According to r2SCAN, Ga1 O6 Rh2 Sc1 (space group R3) has a heat of formation of -1.86 eV atom⁻¹. According to r2SCAN+rVV10, Ge1 In1 Na1 Se4 (space group I-4) has a heat of formation of -0.70 eV atom⁻¹. At the r2SCAN level, TiAl3-type Pd3In (space group I4/mmm) shows a heat of formation of -0.50 eV atom⁻¹. At the MACE-MPA-0 (machine-learned potential) level, Ag2 Cd1 Ge1 S3 Se1 (space group Cm) shows a heat of formation of -0.33 eV atom⁻¹. At the r2SCAN+D4 level, In5AlP4Sb2 (space group P3m1) shows a heat of formation of -0.29 eV atom⁻¹. At the r2SCAN+rVV10 level, Bi2 Sb1 (space group C2/m) shows a heat of formation of 0.00 eV atom⁻¹. At the r2SCAN level, Be1 Ca1 P1 (space group P63/mmc) shows a heat of formation of -0.86 eV atom⁻¹. According to r2SCAN, Bi1 Mg1 O6 Ru1 (space group P-31c) has a heat of formation of -1.39 eV atom⁻¹. At the r2SCAN+rVV10 level, a substitutionally disordered alloy of HgSe0.738Te0.262 (space group P3221) shows a heat of formation of -0.22 eV atom⁻¹. At the r2SCAN level, Al1 B2 Fe1 Mn1 (space group Amm2) shows a heat of formation of -0.36 eV atom⁻¹. According to r2SCAN, In5 Ir1 Y1 (space group P4/mmm) has a heat of formation of -0.48 eV atom⁻¹. At the r2SCAN level, Ca2PdRuO6 (space group C2/m) shows a heat of formation of -1.86 eV atom⁻¹. According to r2SCAN+U, Fe3 O12 Re1 Sr4 (space group Im-3m) has a heat of formation of -2.44 eV atom⁻¹. At the r2SCAN level, Gd1 Ge2 Ni1 (space group Cmcm) shows a heat of formation of -0.74 eV atom⁻¹. According to TM, Cu6 Si1 Zn1 (space group P-6m2) (remark: doubtful: it includes the strain energy of another functional's geometry) has a heat of formation of -0.12 eV atom⁻¹. According to LDA, Cl6 Cs2 K1 Rh1 (space group Fm-3m) (remark: doubtful: it includes the strain energy of another functional's geometry) has a heat of formation of -1.66 eV atom⁻¹.